Within DFT-r2SCAN, Ta7Nb2InS2 (#123) is found to have a conventional cell volume of 232.3 Å³ and a number of formula units Z of 1.
Within PET-OMAD-S+D3(BJ) (machine-learned potential), AgLuTe2 (#166) is found to have a volume of the unit cell (hexagonal axes, 12 atoms) of 306.9 Å³ and a volume per atom of 25.58 Å³.
Within DFT-PBE, LiMnC2O6 (#155) is found to have a unit cell volume (hexagonal axes, 30 atoms) of 304.1 Å³ and a volume per atom of 10.14 Å³.
Within DFT-r2SCAN, Ba6SrBr14 (#148) is found to have a cell volume V (hexagonal axes, Z = 3) of 2379 Å³.
Mg4Pd7Sb4 (P-43m) was studied in DFT-r2SCAN, where its volume of the conventional unit cell equals 268.5 Å³ and its number of formula units Z equals 1.
NaScTe2 (R-3m) was studied in DFT-r2SCAN, where its unit-cell volume (hexagonal axes) equals 347.3 Å³, its number of formula units Z equals 3 and its volume per atom equals 28.94 Å³.
calcium hydride fluoride (#129) was studied in PBEsol+D3, where its volume of the conventional unit cell (6 atoms) equals 77.54 Å³.
TlPrCdSe3 (#63) was studied in MACE-MPA-0 (machine-learned potential), where its volume of the unit cell equals 749.4 Å³, its number of formula units Z equals 4 and its volume per atom equals 31.22 Å³.